Computed values

| compound | space group | system | theory | remark | result |
|---|---|---|---|---|---|
| amorphous Hf44Sc44Y12 oxide | - | - | r2SCAN+rVV10 | a learned potential made the glass | volumetric mass density 6.69 g cm⁻³ |
| Cl6CsIn2Tl3 | C2/m, no. 12 | - | r2SCAN+rVV10 shifted to the HSE06 gap | - | optical absorption edge at 1 μm⁻¹ (direct transitions only) 3.10 eV; computed onset energy in excess of the band gap Eg 0.02 eV; optical absorption edge at 10 μm⁻¹ (direct transitions only) 3.77 eV; α at 589 nm (direct transitions only) 0.00 per μm; ideal solar conversion efficiency of a 0.5 micron thick PV cell without phonon-assisted absorption 3.5 % |
| CrOCl (chromium(III) oxychloride) | - | sheet, +1% uniaxial strain in its plane, at right angles to a shortest lattice vector | DFT (r2SCAN) | - | in-plane lateral strain -0.162 % |
| ZnBeTe2 | P-4m2 | - | DFT (r2SCAN) | - | bulk modulus B 54 GPa |
| Ca2O4Pd | Pbam, no. 55 | Nd incorporated on the Ca sublattice (Nd_Ca) | r2SCAN with HSE06 band edges | further charges may be stable | zero-phonon line for hole capture in charge state 0 1.70 eV; dFC (hole capture, initial charge state 0) 0.66 eV; mean phonon energy Eph for capture of a hole by the 0 charge state 47 meV; lower bound on the electron–phonon coupling strength (Huang–Rhys S) for hole capture at defect charge 0 13.9; classical barrier ΔEb for non-radiative hole capture in the 0 charge state 0.41 eV; free-to-bound emission peak (radiative hole capture, initial q = 0) 1.04 eV |
| BaLaO2 | Pm, no. 6 | - | DFT (r2SCAN) | - | V/N 22.6 A^3/atom |
| NbV2S6 | C2/m | - | r2SCAN+rVV10 | - | Nb 4d projected DOS at the Fermi level (states/eV per Nb atom) 0.44; V 3d projected DOS at the Fermi level (states/eV per V atom) 1.12; S 3p projected DOS at the Fermi level (states/eV per S atom) 0.19 |
| Tl3NpSn2Se6 | C2/m | - | r2SCAN+rVV10 | - | absolute value of the spin moment μS at the Np site (SOC included) 2.88 μ_B; net spin moment with SOC 2.61 μB per formula unit |
| AuCu2Ga | P4/mmm, no. 123 | - | DFT (r2SCAN) | - | Im ε_inter at ħω = 3 eV 8.9; Im ε_inter at ħω = 5 eV 5.9 |
| N2NpPaSe | I4mm, no. 107 | - | DFT (r2SCAN) | - | absolute value of the spin moment μS at the Pa site (SOC included) 0.17 μ_B; absolute value of the spin moment μS at the Np site (SOC included) 2.97 μ_B; net spin moment with SOC 3.84 μB per formula unit |
| double perovskite AlH6LiNa2 | - | electrons | HSE06+SOC | - | maximum PF/τ at 300 K with a Seebeck coefficient of at least 100 μV/K in magnitude 24 ×10¹⁰ W/(m K² s) |
| PdSeO4 (palladium selenate) | C2/c, no. 15 | at 300 K | DFT (r2SCAN) | - | Λ_median of heat-carrying phonons 25 nm; median group velocity of heat-carrying phonons 2.5 km s⁻¹; median τ of heat-carrying phonons 9.5 ps |